First-principles data

Li3Co2CrO6 in No. 164 was studied in r2SCAN+U, where its magnetic moment per formula unit equals 0.00 μB.
CrFe2Pd2 in No. 139 was studied in LDA (remark: doubtful: the result may owe much to the strain of another method's geometry; another spin order may be lower), where its magnetic moment equals 3.59 μB/formula unit.
YThFe4B4 in No. 123 was studied in r²SCAN (remark: the magnetic order is undecided), where its magnetic moment per formula unit equals 0.00 μB.
Within r²SCAN, RbNaTcF6 in No. 163 is found to have a total spin moment per formula unit of 3.00 μB.